With SOGGA11, we obtain for FeCo4Ga3 (P4/mmm) a unit cell volume (Z = 1) of 99.75 Å³.
Calculations on GaVC₂ (R3m, no. 160) with PET-MAD-S 1.6 (machine-learned potential) yield a volume of the unit cell (hexagonal axes, Z = 3) of 144.1 Å³.
With r2SCANh, we obtain for Zn3As2 (P42/nmc) a volume of the conventional unit cell (40 atoms) of 811.6 Å³.
Calculations on Cu₂HgSiSTe₂Se (Cm, no. 8) with LDA yield a cell volume V of 373.7 Å³ and a number of atoms in the cell of 16.
With GFN1-xTB (tight binding), we obtain for Ga₂PAs (P-4m2, no. 115) a cell volume of 185.8 Å³ and a number of formula units Z of 2.
With GGA-PBEsol, we obtain for Rb2K2ZnP2 (R-3m) a cell volume (hexagonal axes, 21 atoms) of 738.9 Å³ and a volume per atom of 35.18 Å³.
Calculations on W (Pm-3n) with r²SCAN yield a unit-cell volume of 129.5 Å³ and a number of atoms in the cell of 8.
With GGA-PBE, we obtain for HgCdC₂O₆ (R-3, no. 148) a unit cell volume (hexagonal axes) of 375.5 Å³ and a number of atoms in the cell of 30.
Calculations on KZn₄As₃ (P4/mmm, no. 123) with r²SCAN yield a volume of the unit cell of 174.3 Å³ and a number of formula units Z of 1.
With r²SCAN, we obtain for TlSr₂TaO₆ (P2₁/c, no. 14) a volume of the conventional unit cell of 279.8 Å³ and a number of formula units Z of 2.
Calculations on Pb₂ZnSe₂Te (I-4m2, no. 119) with GGA-PBEsol yield a unit cell volume of 404.5 Å³, a number of atoms in the cell of 12 and a volume per atom of 33.71 Å³.
Calculations on RhTeBr (P2₁/m, no. 11) with HSE06+D3 yield a conventional cell volume (Z = 2) of 145.3 Å³.
With r²SCAN, we obtain for VW₂NbO₈ (Pmmm, no. 47) (remark: doubtful) a unit-cell volume of 131.8 Å³ and a number of atoms in the cell of 12.
Calculations on VO(AsO₄) (P-1, no. 2) with r2SCAN+rVV10 yield a volume of the conventional unit cell (Z = 2) of 164.9 Å³.
Calculations on Gd2Cu2In (P4/mbm) with GGA-PBEsol yield a unit cell volume of 208.1 Å³ and a number of formula units Z of 2.
Calculations on SrY₇Cr₈Te₈O₄₈ (P-1, no. 2) with r2SCAN+U yield a volume of the unit cell (72 atoms) of 892.8 Å³.
With r²SCAN, we obtain for Ag2InGaS4 (I-4) a unit cell volume (16 atoms) of 368.6 Å³.
Calculations on AlSnGeSb (R3m) with r2SCAN+rVV10 yield a unit-cell volume (hexagonal axes) of 346.0 Å³ and a number of formula units Z of 3.
Calculations on ScCu₄ZnAl₂ (P4/mmm, no. 123) with GGA-PBEsol yield a cell volume V of 109.3 Å³, a number of atoms in the cell of 8 and a volume per atom of 13.66 Å³.
Calculations on Sc₃Y₂GaN₆ (P-6m2, no. 187) with r2SCAN+D3(BJ) yield a volume of the conventional unit cell (12 atoms) of 171.2 Å³.
Calculations on Cd₈Zn₄Se₅S₃Te₄ (P1, no. 1) with r²SCAN yield a unit-cell volume of 666.3 Å³ and a number of atoms in the cell of 24.
Calculations on Ti₂MnRh₂CuGa₂ (P-4m2, no. 115) with r²SCAN yield a volume of the conventional unit cell (8 atoms) of 107.6 Å³ and a volume per atom of 13.45 Å³.
Calculations on perovskite-type RbNbO₃ (Amm2, no. 38) with r²SCAN yield a cell volume V (10 atoms) of 137.9 Å³ and a volume per atom of 13.79 Å³.
With PET-OMat-S (machine-learned potential), we obtain for CrMnTe₂ (P-3m1, no. 164) a cell volume of 92.74 Å³ and a number of formula units Z of 1.
With r²SCAN, we obtain for Zn₄Cu₃ (I4/mmm, no. 139) a cell volume (14 atoms) of 178.0 Å³ and a volume per atom of 12.71 Å³.
With PBE+D3(BJ), we obtain for cubic perovskite KBiO₃ a unit cell volume of 79.03 Å³ and a number of formula units Z of 1.
Calculations on LuAlO3 (R-3) with r²SCAN yield a unit cell volume (hexagonal axes) of 327.6 Å³ and a number of formula units Z of 6.
Calculations on PbMg₄₀Zn₇N₃₂ (Imm2, no. 44) with r2SCANh yield a volume of the unit cell (Z = 2) of 1970 Å³ and a volume per atom of 12.31 Å³.
Calculations on TiMoC (P3m1, no. 156) with SevenNet-l3i5 (machine-learned potential) yield a unit cell volume (Z = 1) of 38.08 Å³.
With r2SCAN+rVV10, we obtain for CuC₅ (R-3m, no. 166) a unit cell volume (hexagonal axes, 36 atoms) of 366.1 Å³.
Calculations on Rb₃Ga₄SbBr₁₂ (I23, no. 197) with r2SCAN+rVV10 yield a unit cell volume (40 atoms) of 1330 Å³.
Calculations on ZrFePd₂ (I4/mmm, no. 139) with HSEsol yield a unit cell volume (Z = 2) of 124.4 Å³ and a volume per atom of 15.55 Å³.